DFT results

LDA (VWN) gives RuNi₄Pd (P4/mmm) (remark: doubtful; another spin order may be lower) a total spin moment of 1.01 μB/formula unit.

r²SCAN predicts that Y₄AlN₃ (P6₃/mmc) has a total moment μ_tot of 0.00 μB per formula unit.

vdW-DF2 predicts that PtNiCu (P3m1) (remark: another spin order may be lower) has a net magnetic moment of 0.63 μB per formula unit.

r²SCAN+rVV10 gives DyTiO₃Cl (C2/m) (remark: 4f moments left out) a magnetic moment of 0.00 μB per formula unit.

r²SCAN gives HfV₆Rh (P1) a total magnetic moment of 0.09 μB/formula unit.

B3LYP gives YScCuS₂Te₂O₁₄ (P1) (remark: another spin order may be lower) a net moment per formula unit of 1.00 μB.

r²SCAN+rVV10 gives Ba₃Au₂O₆ (Pmmm) a total spin moment per formula unit of 0.00 μB.

PBE predicts that Nb₃Be₂ (P4/mbm) has a magnetic moment of 0.00 μB/formula unit.

PBEsol predicts that FeNi3GaGe3 (Pm) has a total spin moment per formula unit of 0.00 μB.

HSE06 predicts that K₂ReF₆ (P-3m1) (remark: other calculations of this phase find no net moment) has a total spin moment of 3.00 μB per formula unit.

r²SCAN gives Pb2La2O7 (Fd-3m) a magnetic moment of 0.00 μB/formula unit.

r²SCAN predicts that MgNiH₃ (Pm-3m) has a net magnetic moment of 0.00 μB per formula unit.

WC gives BeFeCo₂ (Fm-3m) a magnetic moment of 4.30 μB per formula unit.

PBE predicts that La₂ScFeO₆ (R-3) (remark: other calculations of this phase find no net moment) has a magnetic moment per formula unit of 5.0 μB.

optB86b-vdW predicts that CoPtAl₂ (P4/mmm) has a total spin moment of 0.76 μB/formula unit.

r²SCAN gives Ho2CoC (Immm) (remark: 4f moments left out) a total moment μ_tot of 0.00 μB per formula unit.